K3Ba2UTe6 (C2/m) by r²SCAN+rVV10 → effective electron mass at 3° to the a direction 2.8 m0, electron effective mass along b 6.0 m0, m_e* at 3° from the ab-plane normal 14 m0
CdIn2SiN4 (I-42m), P = 5 GPa by MACE-MPA-0 (machine-learned potential) → lowest optical-branch frequency at the BZ center (negative for an imaginary mode) 102.3 cm-1
V2MnCo (P4/mmm) by r²SCAN → bulk elastic modulus 187 GPa
LiGeBO4 (I-4), B vacancy by r²SCAN with HSE06 band edges (remark: further charges may be stable) → (3+/+) CTL above the VBM 0.31 eV, (3+/+) CTL below the CBM 6.47 eV, (+/0) CTL above the VBM 2.36 eV, donor ionization energy (+/0) 4.42 eV, acceptor ionization energy (0/-) 2.75 eV, (0/-) CTL below the CBM 4.03 eV
Ba2CdZnO2S2 (P3m1) by r²SCAN+rVV10 → E_f -1.99 eV/atom
SrAu3Sn2 (C2/m) by r²SCAN → shear modulus μ 15.9 GPa, Young's modulus of elasticity 44.4 GPa, Poisson ratio 0.40, volumetric mass density 10.9 g/cc, incompressibility K 70.2 GPa
YAuO2 (P63/mmc) by r²SCAN → E_f -2.44 eV/atom
Na3Y2NpS6 (C2/m) by r²SCAN → ΔE to next VB (same spin) 0.02 eV